Simulation summary

With the Wannier-Mott model (on r2SCAN's masses and permittivity), we obtain for KLi2P [Pmmn] a calculated excitonic binding energy entering the optical bandgap of 0.11 eV.